First-principles data

Eu3GaO6 [Cmc21] / r2SCAN / total spin moment per formula unit 18.0 μB
Co3Ge2Sn2 [Immm, no. 71] / HLE17 (remark: another spin order may be lower) / total magnetic moment 2.09 μB/formula unit
AuPb [P63/mmc, no. 194] / r2SCAN / net magnetic moment 0.00 μB/formula unit
FeIr3 [I4/mmm] / LDA / total magnetic moment 2.27 μB per formula unit
Co3Cu3Ni5 [Cm, no. 8] / PBEsol (remark: another spin order may be lower) / total spin moment 7.67 μB/formula unit
Fe2O4Yb [R-3m, no. 166] / PBE+D3 (remark: D3 may have made this false) / net moment 0.49 μB/formula unit
H7I2Li3Sr3 [P4mm, no. 99] / PBEsol / magnetic moment per formula unit 0.00 μB
CuSiO3·H2O [R-3, no. 148] / PBE (remark: in its own antiferromagnetic order) / magnetic moment per formula unit 0.00 μB
NiO4VZn [Imma, no. 74] / r2SCAN+U / magnetic moment 3.00 μB per formula unit
DyO4Ta [P2/c, no. 13] / PBEsol (remark: not the ground state) / net magnetic moment 5.00 μB per formula unit
BaPRb [Pnma, no. 62] / r2SCAN+rVV10 / net moment per formula unit 0.00 μB
SiTe29Zn30 [P1, no. 1] / r2SCAN (remark: the magnetic order is undecided) / total magnetic moment 0.98 μB per formula unit
BiHg3Sr [I4mm, no. 107] / r2SCAN / total spin moment 0.00 μB per formula unit
OScTi [P-3m1, no. 164] / r2SCAN / magnetic moment 0.00 μB/formula unit
BaSSe4Sm2Sr [Cmc21, no. 36] / PBE (remark: 4f moments left out) / total magnetic moment per formula unit 0.00 μB
Ag2HfO5V [C2/c, no. 15] / r2SCAN+U / magnetic moment per formula unit 0.00 μB